First-principles data

When NaBiO2 (space group C2/c) (gap: HSE06, wavelength: 589, thickness: 500) is calculated with PBE with spin-orbit coupling, by independent particles and with the shift to HSE06's gap, the ε∞ (IPA+SOC) is 5.39.
When Rb2AgIrCl6 (space group Fm-3m) (gap: HSE06, wavelength: 589, thickness: 500) is calculated with PBE with spin-orbit coupling, by independent particles and with the shift to HSE06's gap, the ε∞ (IPA+SOC) is 4.24.